Simulation summary

DFT-r2SCAN gives Ta2Ni9Sn (P4/mmm, no. 123) a Fermi-level density of states g(EF) in the presence of SOC of 0.48 per eV per atom.